DFT results

Crystal  System  Functional  Remark  ΔE_f(q = +2) with the Fermi energy at the VBM [eV]  ΔE_f(q = +1) with the Fermi energy at the VBM [eV]  ΔE_f(q = 0) with the Fermi energy at the VBM [eV]
tetragonal rutile tin dioxide  interstitial magnesium atom, in the growth that favours it most  r2SCAN with HSE06 band edges  further charges may be stable  -3.43  -0.69  2.12